## CdZn2O3 (Cc, No. 9)
r²SCAN + spin-orbit coupling results
remark: The undoped crystal's own electrons and holes change the coefficient by 10 μV/K or more up to 10¹⁸ per cm³ at 600 K and up to 10¹⁹ at 900 K, and the second set's often at heavier doping and lower temperature too. Those values, of which some even have their sign reversed, hang on the gap, and on giving electrons and holes the same relaxation time. r2SCAN usually makes a gap too narrow. HSE06 gives these bands a gap of 1.72 eV
thermopower S (undoped, T = 300 K): -802 μV K⁻¹
thermopower S (undoped, T = 600 K): -367 μV K⁻¹
thermopower S (undoped, T = 900 K): -234 μV K⁻¹

## zirconium disulphide (P6_3mc, No. 186)
r²SCAN + spin-orbit coupling results
remark: The undoped crystal's own electrons and holes change the coefficient by 10 μV/K or more up to 10¹⁸ per cm³ at 900 K, and the second set's often at heavier doping and lower temperature too. Those values hang on the gap, and on giving electrons and holes the same relaxation time. r2SCAN usually makes a gap too narrow. HSE06 gives these bands a gap of 1.77 eV
thermopower S (undoped, T = 600 K): -115 μV K⁻¹
thermopower S (undoped, T = 900 K): -87 μV K⁻¹

## Ag2As3 (C2/m, No. 12)
HSE06 + spin-orbit coupling results
thermopower S (undoped, T = 600 K): -280 μV K⁻¹
thermopower S (undoped, T = 900 K): -209 μV K⁻¹

## Ba2YInSe5 (Cmc21)
r²SCAN + spin-orbit coupling results
intrinsic Seebeck coefficient along the a axis at 900 K: -768 μV K⁻¹
intrinsic Seebeck coefficient along the c axis at 900 K: -707 μV K⁻¹

## La4TiO4Se4 (C2/m, No. 12)
r²SCAN + spin-orbit coupling results
remark: The undoped crystal's own electrons and holes change the coefficient by 10 μV/K or more up to 10¹⁸ per cm³ at 600 K and up to 10¹⁹ at 900 K, and the second set's often at heavier doping and lower temperature too. Those values, of which some even have their sign reversed, hang on the gap, and on giving electrons and holes the same relaxation time. r2SCAN usually makes a gap too narrow. HSE06 gives these bands a gap of 1.42 eV
thermopower S (undoped, T = 600 K): -262 μV K⁻¹
thermopower S (undoped, T = 900 K): -223 μV K⁻¹

## BiRe2O6 (C2/c, No. 15)
HSE06 + spin-orbit coupling results
intrinsic thermopower along the most conductive direction at room temperature: -6 μV K⁻¹
intrinsic thermopower along the most conductive direction at 600 K: -4 μV K⁻¹
intrinsic thermopower along the most conductive direction at 900 K: 3 μV K⁻¹
thermopower S at room temperature (undoped, direction of second-highest electrical conductivity): -17 μV K⁻¹
thermopower S at 600 K (undoped, direction of second-highest electrical conductivity): -24 μV K⁻¹
thermopower S at 900 K (undoped, direction of second-highest electrical conductivity): -20 μV K⁻¹

## wurtzite-stannite Cu2CdSiSe4
r²SCAN + spin-orbit coupling results
remark: The undoped crystal's own electrons and holes change the coefficient by 10 μV/K or more up to 10¹⁸ per cm³ at 900 K, and the second set's often at heavier doping and lower temperature too. Those values hang on the gap, and on giving electrons and holes the same relaxation time. r2SCAN usually makes a gap too narrow. HSE06 gives these bands a gap of 1.53 eV
intrinsic Seebeck coefficient along the a axis at 600 K: -400 μV K⁻¹
intrinsic Seebeck coefficient along the a axis at 900 K: -290 μV K⁻¹
Seebeck coefficient Sb of the undoped material at 600 K: -597 μV K⁻¹
Seebeck coefficient Sb of the undoped material at 900 K: -408 μV K⁻¹
intrinsic Seebeck coefficient along the c axis at 600 K: -582 μV K⁻¹
intrinsic Seebeck coefficient along the c axis at 900 K: -386 μV K⁻¹

## Sb2Te3 (C2/m)
r²SCAN + spin-orbit coupling results
remark: The undoped crystal's own electrons and holes change the coefficient by 10 μV/K or more up to 10¹⁹ per cm³ at 600 K and up to 10²⁰ at 900 K, and the second set's often at heavier doping and lower temperature too. Those values, of which some even have their sign reversed, hang on the gap, and on giving electrons and holes the same relaxation time. r2SCAN usually makes a gap too narrow. HSE06 gives these bands a gap of 0.38 eV
intrinsic thermopower along the most conductive direction at room temperature: 36 μV K⁻¹
intrinsic thermopower along the most conductive direction at 600 K: -13 μV K⁻¹
intrinsic thermopower along the most conductive direction at 900 K: -28 μV K⁻¹
thermopower S at room temperature (undoped, direction of second-highest electrical conductivity): 102 μV K⁻¹
thermopower S at 600 K (undoped, direction of second-highest electrical conductivity): -30 μV K⁻¹
thermopower S at 900 K (undoped, direction of second-highest electrical conductivity): -90 μV K⁻¹

## ZnIn2SnAs4 (I-42m)
HSE06 + spin-orbit coupling results
thermopower S (undoped, T = 300 K): -676 μV K⁻¹
thermopower S (undoped, T = 600 K): -329 μV K⁻¹
thermopower S (undoped, T = 900 K): -210 μV K⁻¹

## hexagonal perovskite barium nickel trioxide
r²SCAN+U + spin-orbit coupling results
intrinsic Seebeck coefficient along the a axis at 900 K: 475 μV K⁻¹
intrinsic Seebeck coefficient along the c axis at 900 K: -603 μV K⁻¹

## chalcopyrite cadmium silicon diarsenide (I-42d, No. 122)
HSE06 + spin-orbit coupling results
thermopower S (undoped, T = 900 K): -512 μV K⁻¹

## SbSeI (Pnma)
r²SCAN + spin-orbit coupling results
remark: The undoped crystal's own electrons and holes change the coefficient by 10 μV/K or more up to 10¹⁸ per cm³ at 900 K, and the second set's often at heavier doping and lower temperature too. Those values hang on the gap, and on giving electrons and holes the same relaxation time. r2SCAN usually makes a gap too narrow. HSE06 gives these bands a gap of 1.81 eV
intrinsic Seebeck coefficient along the a axis at 900 K: -205 μV K⁻¹
Seebeck coefficient Sb of the undoped material at 900 K: -572 μV K⁻¹
intrinsic Seebeck coefficient along the c axis at 900 K: -424 μV K⁻¹

## Ba2HfSe2S2 (I4/mmm, No. 139)
r²SCAN + spin-orbit coupling results
remark: The undoped crystal's own electrons and holes change the coefficient by 10 μV/K or more up to 10¹⁹ per cm³ at 900 K, and the second set's often at heavier doping and lower temperature too. Those values hang on the gap, and on giving electrons and holes the same relaxation time. r2SCAN usually makes a gap too narrow. HSE06 gives these bands a gap of 1.27 eV
intrinsic Seebeck coefficient along the a axis at 600 K: -655 μV K⁻¹
intrinsic Seebeck coefficient along the a axis at 900 K: -460 μV K⁻¹
intrinsic Seebeck coefficient along the c axis at 600 K: 991 μV K⁻¹
intrinsic Seebeck coefficient along the c axis at 900 K: 759 μV K⁻¹

## La2ZnSnS5 (Cmc21)
HSE06 + spin-orbit coupling results
intrinsic Seebeck coefficient along the a axis at 600 K: -361 μV K⁻¹
intrinsic Seebeck coefficient along the a axis at 900 K: -342 μV K⁻¹
Seebeck coefficient Sb of the undoped material at 600 K: 196 μV K⁻¹
Seebeck coefficient Sb of the undoped material at 900 K: 176 μV K⁻¹
intrinsic Seebeck coefficient along the c axis at 600 K: 84 μV K⁻¹
intrinsic Seebeck coefficient along the c axis at 900 K: -17 μV K⁻¹

## orthorhombic silicon diarsenide
r²SCAN + spin-orbit coupling results
remark: The undoped crystal's own electrons and holes change the coefficient by 10 μV/K or more up to 10¹⁸ per cm³ at 900 K, and the second set's often at heavier doping and lower temperature too. Those values hang on the gap, and on giving electrons and holes the same relaxation time. r2SCAN usually makes a gap too narrow. HSE06 gives these bands a gap of 1.50 eV
intrinsic Seebeck coefficient along the a axis at 600 K: 630 μV K⁻¹
intrinsic Seebeck coefficient along the a axis at 900 K: 354 μV K⁻¹
intrinsic Seebeck coefficient along the c axis at 600 K: -811 μV K⁻¹
intrinsic Seebeck coefficient along the c axis at 900 K: -544 μV K⁻¹

## DyIr3B2 (P6/mmm, No. 191)
HSE06 hybrid DFT results
intrinsic Seebeck coefficient along the a axis at room temperature: -5 μV K⁻¹
intrinsic Seebeck coefficient along the a axis at 600 K: -10 μV K⁻¹
intrinsic Seebeck coefficient along the a axis at 900 K: -14 μV K⁻¹
intrinsic Seebeck coefficient along the c axis at room temperature: -7 μV K⁻¹
intrinsic Seebeck coefficient along the c axis at 600 K: -14 μV K⁻¹
intrinsic Seebeck coefficient along the c axis at 900 K: -19 μV K⁻¹